DFT results

Formula, Space group, Theory, Calculated band gap E_g [eV]
Al2CS, I-42d, DD-r2SCANH, 3.00